Computed values

Q: What does r2SCAN+U give for Fe₃₈O₃₉ [#2]?
A: The conventional cell volume (77 atoms) is 790.8 Å³.

Task: estimate the DFT-PBEsol result for Mo [#72].
Answer: unit cell volume 187.4 Å³ and number of atoms in the cell 12

Q: What does DFT-r2SCAN give for Tl₃EuSr₂ [#123]?
A: The conventional cell volume (6 atoms) is 196.1 Å³ and the volume per atom is 32.68 Å³.

Task: estimate the DFT-r2SCAN result for ZnCaSSe [#186].
Answer: volume of the unit cell 215.7 Å³ and number of formula units Z 2